## CaLa₂TiO₆ (space group #14)
r²SCAN shifted to the HSE06 gap results
refractive index at long wavelengths: 2.08
electronic permittivity: 4.33
refractive index at 589 nm: 2.13
birefringence at long wavelengths: 0.041
birefringence at 589 nm: 0.044
Abbe number: 33